First-principles data

formula & symmetry & method & remark & result \\
\hline
CaCoN & P4/mmm & r2SCAN meta-GGA & - & unit-cell volume (3 atoms) 45.06 Å³; volume per atom 15.02 Å³ \\
CaNbO$_{6}$Sb & Cm & r2SCAN meta-GGA & - & unit-cell volume (18 atoms) 249.0 Å³; volume per atom 13.83 Å³ \\
PdPtSi2 & Pmn21 & HSE06 hybrid DFT & - & unit-cell volume (Z = 2) 118.2 Å³; volume per atom 14.77 Å³ \\
MoRu & Pm$\bar{3}$m & DFT (PBE) & - & unit-cell volume (Z = 1) 30.14 Å³ \\
CoMnSi$_{2}$Tb & I$\bar{4}$m2 & DFT (PBEsol) & - & unit-cell volume (Z = 2) 145.6 Å³ \\
Al$_{3}$GeSc$_{2}$Si & P$\bar{1}$ & r2SCAN meta-GGA & - & unit-cell volume (Z = 2) 241.5 Å³ \\
HgNa$_{2}$SnTe$_{4}$ & I$\bar{4}$ & r²SCAN+rVV10 & - & unit-cell volume (Z = 2) 596.3 Å³ \\
Nb8C & C2/m & r2SCAN meta-GGA & - & unit-cell volume (144 atoms) 2409 Å³; volume per atom 16.73 Å³ \\
KMnO2 & P21/m & r²SCAN+U & - & unit-cell volume (Z = 12) 711.4 Å³ \\
LiNi16Si24Te8 & P3m1 & r2SCAN meta-GGA & - & unit-cell volume (Z = 1) 775.7 Å³ \\
ZrTiSe4 & P-3m1 & PBE+D3(BJ) & - & unit-cell volume 134.1 Å³; number of formula units Z 1 \\
Au$_{2}$NbV & P4/mmm & optPBE-vdW & - & unit-cell volume (Z = 1) 67.01 Å³ \\
BrLaSe & Pnma & DFT (PBE) & - & unit-cell volume 338.0 Å³; number of formula units Z 4 \\
AsCs$_{2}$PS$_{6}$ & Imm2 & WC & - & unit-cell volume 566.9 Å³; number of formula units Z 2 \\
Mg3ZnO4 & P4/mmm & rigid-ion Morse (force field) & - & unit-cell volume (8 atoms) 75.28 Å³; volume per atom 9.410 Å³ \\
tetragonal spinel Mn$_{3}$O$_{4}$ & - & SevenNet-0 (machine-learned potential) & not the ground state & unit-cell volume (28 atoms) 333.2 Å³ \\